hexagonal B2Ta by PET-OMAD-S (machine-learned potential) => cell volume 27.11 Å³, number of atoms in the cell 3
P-AuBr by r2SCAN+D4 => cell volume (8 atoms) 223.2 Å³, volume per atom 27.90 Å³
AlCr2CuSe6 (space group R3) by DFT (LDA) => cell volume (hexagonal axes) 557.8 Å³, number of formula units Z 3
Ga3Al3Bi2N4 (space group Cm) by DFT-PBEsol => cell volume (24 atoms) 372.3 Å³
MoPt2Ta (space group Pmmm) by DFT-r2SCAN => cell volume 62.54 Å³, number of atoms in the cell 4
Pt2YZn (space group I4/mmm) by DFT-PBEsol => cell volume (Z = 2) 136.0 Å³
AgCu2Al (space group Pmm2) by DFT-PBEsol => cell volume 53.86 Å³, number of atoms in the cell 4
Hf10Ga3C6 (space group Pm) by DFT-r2SCAN => cell volume 302.7 Å³, number of atoms in the cell 19, volume per atom 15.93 Å³
Hf4Zr2FeAs2 (space group Amm2) by DFT-r2SCAN => cell volume 339.5 Å³, number of formula units Z 2
Bi2KRb2S6Sc (space group P-3m1) by r2SCAN+rVV10 => cell volume 316.3 Å³, number of formula units Z 1
Cd2MgSe3 (space group I-4m2) by DFT-PBE => cell volume 343.6 Å³, number of atoms in the cell 12
P2PdSm2 (space group P6_3/mmc) by DFT-r2SCAN => cell volume (Z = 2) 216.6 Å³
BeS2Zn (space group Cm) by DFT-PBEsol => cell volume 264.4 Å³, number of formula units Z 4
CoCu2Ni2 (space group P4/nmm) by DFT-r2SCAN => cell volume (Z = 2) 108.9 Å³, volume per atom 10.89 Å³
GaAl3As4 (space group P63mc) by DFT-HSE06 => cell volume 367.4 Å³, number of formula units Z 2, volume per atom 22.96 Å³
zinc blende AlAs (space group F-43m) by CHGNet 0.3.0 (machine-learned potential) => cell volume 188.5 Å³, number of formula units Z 4